First-principles data

DFT (r2SCAN) gives Co5Zr4Sc in P4/mmm, No. 123 a bulk modulus B_0 of 125 GPa. MACE-MPA-0 (machine-learned potential) predicts that PbTiBa2O6 in Fm-3m, No. 225 has a bulk modulus B_0 of 131 GPa. DFT (r2SCAN) predicts that zero-dimensional perovskite SnCs4Br6 has a bulk modulus B_0 of 12 GPa. DFT (r2SCAN) predicts that nickel disilicide in Fm-3m, No. 225 has a bulk modulus B_0 of 162 GPa. DFT (r2SCAN) predicts that Cu6InO8 in Fm-3m has a bulk modulus B_0 of 150 GPa. DFT (r2SCAN) predicts that K2BiWO8P in Ibca, No. 73 has a bulk modulus B_0 of 53 GPa. DFT (r2SCAN) gives CoHf2Sb in P21/m, No. 11 a bulk modulus B_0 of 124 GPa. DFT (r2SCAN) gives Ti2NbAs2 in P4/mbm a bulk modulus B_0 of 153 GPa. DFT (r2SCAN) predicts that CsCl-type rubidium fluoride has a bulk modulus B_0 of 37 GPa. Experiment gives RbF (NaCl structure, Fm-3m) a bulk modulus of 26.2 GPa (298 K, adiabatic). DFT (r2SCAN) gives SnAg2CaF8 in P2/m, No. 10 a bulk modulus B_0 of 35 GPa. DFT (r2SCAN) predicts that FeScGe in P-62m, No. 189 has a bulk modulus B_0 of 111 GPa. MACE-MPA-0 (machine-learned potential) predicts that Cd2Ag3PO6 in C2/m, No. 12 has a bulk modulus B_0 of 113 GPa. DFT (PBEsol) predicts that Sc4Y2P2As3Sb in Cm, No. 8 has a bulk modulus B_0 of 87 GPa. rVV10 predicts that Al2SeSBr2 in P-1 (remark: doubtful: it relaxed to a cell whose proportions differ from the given one's by over 8%) has a bulk modulus B_0 of 18 GPa. r²SCAN+rVV10 gives C10H13ClO2 in P21, No. 4 a bulk modulus B_0 of 12 GPa. DFT (r2SCAN) gives NbZr2C2 in C2/m, No. 12 a bulk modulus B_0 of 183 GPa.